* InPd₆W (P4/mmm): r2SCAN elastic constant C11 272 GPa, elastic constant C12 154 GPa, elastic constant C13 149 GPa, elastic constant C33 260 GPa, elastic constant C44 85.5 GPa, elastic constant C66 105 GPa
* B2 CoTi (Pm3̄m): LDA (remark: doubtful) volume per atom 12 A^3/atom
* Rb2TaNbS6 (Imm2): r2SCAN elastic Debye temperature θ_D 165.6 K
* CuTaGe₂ (P4/nmm), (112) face: RPBE adsorption energy of atomic hydrogen at the GGA-RPBE level -0.42 eV, adsorption energy of atomic chlorine at the GGA-RPBE level -1.47 eV, difference in energy of adsorption (H minus Cl) at the GGA-RPBE level 1.05 eV
* CaSr₃O₄ (Pm3̄m): HSE06 calculated energy band gap 4.9 eV
* BeZn3S4 (R3m), +2.4% uniaxial strain along [1-100]: r2SCAN static relative permittivity 9
* RuV₂ (P4/mmm): SevenNet-l3i5 (machine-learned potential) lowest q = 0 optical phonon frequency ν_opt (minus sign if imaginary) -191.5 cm-1
* PdZnCsF₅ (Imma): HSE06 calculated energy band gap 2.9 eV
* Ba2SrAu6 (P6/mmm): r2SCAN K_0 53 GPa
* Sn₆Pt₂Pd (P3̄m1): r2SCAN absorptive part of the interband relative permittivity at 0.5 eV 48, absorptive part of the interband relative permittivity at 0.75 eV 37, absorptive part of the interband relative permittivity at 1 eV 28, absorptive part of the interband relative permittivity at 1.25 eV 18, absorptive part of the interband relative permittivity at 1.5 eV 18, absorptive part of the interband relative permittivity at 2 eV 30
* WSeS (P3̄m1), sulfur vacancy (V_S), Wyckoff position 2d (1/3, 2/3, 0.94), most favorable growth conditions for the defect: r2SCAN+rVV10 with HSE06 band edges defect formation energy of the 0 charge state for E_F at the valence band edge 2.29 eV, defect formation energy of the -1 charge state for E_F at the valence band edge 3.25 eV, defect formation energy of the -2 charge state for E_F at the valence band edge 4.39 eV
* Al₂Si₂O₇ (C2/m): PBEsol (remark: without LO-TO splitting) maximum zone-center phonon frequency (no LO-TO splitting) 1216 cm-1
* Ba4Hf3O10 (I4/mmm), holes: r2SCAN + spin-orbit coupling (S²σ/τ)_max at T = 600 K 36 ×10¹⁰ W/(m K² s), (S²σ/τ)_max at T = 900 K 41 ×10¹⁰ W/(m K² s)
* Mn₄NbTi (F4̄3m): r2SCAN (remark: doubtful) ρ_calc 7.435 g cm⁻³, mean NN distance 2.559 Å, length of lattice vector a 6.855 Å, ⟨d⟩ from the Mn site to its 6 NNs 2.423 Å
* In₂LiCsBr₈ (R32): r2SCAN+rVV10 energy above hull (E_hull) 62 meV per atom, E_coh 2.90 eV per atom, ρ_calc 4.15 g cm⁻³
* Ag₅PTe₂Se₄ (Amm2): r2SCAN+rVV10 450 nm reflectance 35 %, 550 nm reflectance 36 %, 633 nm reflectance 36 %, 650 nm reflectance 36 %
* Al₅Ni₂Ce (Immm): r2SCAN shear modulus G 68.6 GPa, E 168 GPa, negative ratio of transverse to axial strain 0.22, ρ_calc 4.90 g cm⁻³, bulk modulus −V(∂P/∂V) 99.9 GPa, universal anisotropy index A^U 0.24
* Al₂Mn₅K₃Ge₂O₁₈ (P1): HSE06 calculated energy band gap 2.5 eV
* Nb₂TaK₃O₉ (Pm), neutral oxygen vacancy (V_O) (site 7 of 9), 30-atom simulation cell, with respect to the elemental phases: HSE06 (remark: doubtful: it includes the strain energy of another functional's geometry) ΔE_f 5.7 eV
* WNi5Pt6 (Immm): r2SCAN + spin-orbit coupling magnetic polarization J (spin only) 0.15 T
* TaCeLaN₄ (Cmcm): r2SCAN valence-band separation E_v1 − E_v2 0.02 eV
* ZnCuAgSiTe₄ (I4̄), phosphorus atom occupying a silicon lattice site (P_Si): r2SCAN+rVV10 with HSE06 band edges emission linewidth at room temperature for electron capture by the +1 charge state 0.21 eV
* β-Al₁.₂₅In₀.₅Ga₀.₂₅O₃/β-Al₀.₅In₀.₂₅Ga₁.₂₅O₃ heterojunction, (010) orientation, at the in-plane lattice constant of β-Al₁.₂₅In₀.₅Ga₀.₂₅O₃: a dielectric-dependent hybrid + spin-orbit coupling conduction band offset of β-Al₀.₅In₀.₂₅Ga₁.₂₅O₃ with respect to β-Al₁.₂₅In₀.₅Ga₀.₂₅O₃ -0.205 eV, calculated band gap of β-Al₁.₂₅In₀.₅Ga₀.₂₅O₃ 5.591 eV, calculated band gap of β-Al₀.₅In₀.₂₅Ga₁.₂₅O₃ 5.130 eV
* C₁₄H₆AgN₇O₃ (Cm), conduction-band electrons: r2SCAN + spin-orbit coupling (remark: The undoped crystal's own electrons and holes change the coefficient by 10 μV/K or more up to 10¹⁸ per cm³ at 900 K, and the second set's often at heavier doping and lower temperature too. Those values hang on the gap, and on giving electrons and holes the same relaxation time. r2SCAN usually makes a gap too narrow. HSE06 gives these bands a gap of 2.79 eV) thermopower at 900 K for a doping level of 1e+18 cm⁻³ -765 uV/K, thermopower at 900 K for a doping level of 1e+19 cm⁻³ -582 uV/K, thermopower at 900 K for a doping level of 1e+20 cm⁻³ -384 uV/K, thermopower at 900 K for a doping level of 1e+21 cm⁻³ -180 uV/K
* Lu₂CaO₄ (Cmcm): HSE06 calculated minimum direct band gap 4.97 eV, calculated band gap with SOC 4.73 eV, calculated minimum direct band gap with spin-orbit coupling 4.95 eV
* GaMnY₃S₇ (P6₃): r2SCAN root mean square atomic displacement (S, ∥ c, 298 K) 0.088 Å, r.m.s. amplitude of thermal vibration of S transverse to the c-axis at T = 298 K 0.089 Å
* Zn3WN4 (Pmn21), interstitial N, in equilibrium with the phases into which the crystal would decompose: r2SCAN with HSE06 band edges (remark: further charges may be stable) defect formation energy of the +2 charge state for E_F at the valence band edge 1.94 eV, defect formation energy of the +1 charge state for E_F at the valence band edge 2.51 eV, defect formation energy of the 0 charge state for E_F at the valence band edge 3.94 eV, defect formation energy of the -1 charge state for E_F at the valence band edge 6.47 eV, defect formation energy of the -2 charge state for E_F at the valence band edge 11.15 eV
* YRh₂/GaP(100) contact: r2SCAN specific interfacial energy -0.47 J m⁻²
* Al₂Au₂Nd (P4/nmm): r2SCAN D(E_F) with spin-orbit interaction 0.44 per eV per atom
* rhombohedral Bi2Te3 (R-3m), I on Te's site, site 6c at 0 0 0.21, in the growth that favours it most: r2SCAN+rVV10 with HSE06 band edges (remark: further charges may be stable) defect formation energy of the +1 charge state for E_F at the valence band edge -0.01 eV, defect formation energy of the 0 charge state for E_F at the valence band edge 0.84 eV
* SnZnNa₂S₄ (I4̄2m): r2SCAN volume per atom 21 A^3/atom
* Mg₂LaSi₂ (I4/mmm): r2SCAN (remark: metallic, and in good metals electrons carry most of the heat) carrier thermal conductivity at room temperature according to the Wiedemann–Franz law 33 W m-1 K-1, B/G 1.48, P-wave velocity V_P 5.93 km s⁻¹, v_t 3.54 km s⁻¹, mean sound velocity v_m 3.92 km s⁻¹, Debye characteristic temperature 419 K, κ_ph,min 0.93 W m-1 K-1